DFT results

compound; symmetry; case; theory; remark; cleaving energy [J m-2]
monoclinic BiSbSeTe₂; P2/m; two-dimensional (2D) nanosheet, 1 layer; rev-vdW-DF2; doubtful: the k-mesh, or the interpolation on it, may be too coarse; 0.31